DFT results

CsMoO2F3 (No. 74) by PBE -> cell volume 554.4 Å³, number of atoms in the cell 28, volume per atom 19.80 Å³
Li3BO (P-3m1) by r2SCAN -> volume of the conventional unit cell 181.6 Å³, number of formula units Z 4, volume per atom 9.080 Å³
Ba2ScBiO6 (No. 148) by PBEsol -> conventional cell volume (hexagonal axes) 436.9 Å³, number of formula units Z 3
Ga3NPSb (P3m1) by PET-MAD-S 1.6 (machine-learned potential) -> conventional cell volume 118.4 Å³, number of atoms in the cell 6, volume per atom 19.73 Å³
CaCu5-type LaNi5 by r2SCAN+rVV10 -> unit-cell volume (6 atoms) 82.86 Å³, volume per atom 13.81 Å³
Cu3Nb2O8 (No. 2) by r2SCAN -> cell volume 171.5 Å³, number of formula units Z 1
zinc-blende NiC by r2SCAN+rVV10 -> volume of the conventional unit cell (8 atoms) 79.44 Å³
La3FeSb (No. 99) by HSE06 -> volume of the conventional unit cell (Z = 1) 144.3 Å³, volume per atom 28.87 Å³
La2Os2Be5I (P-3m1) by r2SCAN+rVV10 -> cell volume (10 atoms) 179.5 Å³
RuPt2RhAl2 (No. 115) by PBEsol -> unit cell volume 99.86 Å³, number of formula units Z 1, volume per atom 16.64 Å³
BaSrNb2O6 (No. 123) by r2SCAN -> cell volume 134.6 Å³, number of formula units Z 1
NbTa2MoB4 (No. 38) by r2SCAN -> conventional cell volume 176.4 Å³, number of atoms in the cell 16